LiNbCl6 (R-3, rhombohedral), substitutional Mg on the Li site / r2SCAN+rVV10 with HSE06 band edges (remark: further charges may be stable; The perfect crystal gains by a distortion that a defect or a carrier set off in another calculation, so it is probably unstable at 0 K, and these numbers are for the undistorted form) / unpaired electrons (charge +1): 0.00 / unpaired electrons (charge 0): 1
KCuCdS2 (P2/c, monoclinic) / r2SCAN+rVV10 / volume: 24.1 Å³ per atom
Hf3Co2Ir (P4/mmm) / r2SCAN meta-GGA / electrons per atom (filled shells, Hf 5d): 3.1 / band centre from the Fermi level (filled shells, Hf 5d): -2.95 eV / electrons per atom (filled shells, Co 3d): 7.7 / band centre from the Fermi level (filled shells, Co 3d): -2.63 eV / electrons per atom (filled shells, Ir 5d): 7.9 / band centre from the Fermi level (filled shells, Ir 5d): -3.80 eV
MgCu4In (F-43m, cubic), same cell size and shape as YCu4In / DFT (PBEsol) / calculated band gap: 0.00 eV
Y2PdSn4 (Amm2, orthorhombic) / r2SCAN meta-GGA / interband ε2 (0.5 eV): 59 / interband ε2 (0.75 eV): 30 / interband ε2 (1 eV): 24 / interband ε2 (1.25 eV): 24 / interband ε2 (1.5 eV): 25 / interband ε2 (2 eV): 23
Li4P2S6 (P-3m1), Li vacancy, site 6h at 0.33 0 0.5 / r2SCAN with HSE06 band edges (remark: further charges may be stable) / transition level above valence band (0/-1): 0.58 eV / transition level below conduction band (0/-1): 3.15 eV
BiGaO3(001) slab (P21/c, monoclinic), 11.3 Å thick layer / r2SCAN meta-GGA / surface ionization energy: 6.00 eV
cubic Ni3Ge(100) grown on tetragonal Cu2CdGeSe4(001) / r2SCAN+rVV10 / shortest distance across: 2.30 Å / interface dipole: 0.37 eV
La3P2O (Pnma, orthorhombic) / r2SCAN meta-GGA / states at the Fermi level per eV per atom of its element (La 5d): 1.22 / states at the Fermi level per eV per atom of its element (La 4f): 0.12 / states at the Fermi level per eV per atom of its element (P 3p): 0.098 / states at the Fermi level per eV per atom of its element (O 2p): 0.10
SnCdTe2 (P3m1), -1.5% biaxial strain in the (0001) plane / rVV10 / lowest optical phonon at the zone centre (negative if imaginary): 13.95 cm⁻¹
Cd4Se3S (I-42m, tetragonal) / r2SCAN+rVV10 / density: 5.42 g/cm³ / energy above competing phases: 3 meV/atom / cohesive energy: 2.79 eV/atom
KSO3Cl (Pnma, orthorhombic) / r2SCAN meta-GGA / energy above hull: 0.0 meV/atom / cohesive energy: 3.88 eV/atom / density: 2.37 g/cm³